First-principles data

* Ba3BiSb2O9 in P-3m1, No. 164: DFT (r2SCAN) wavelength (dip in reflectance) 410 nm, reflectance (dip in reflectance) 8 %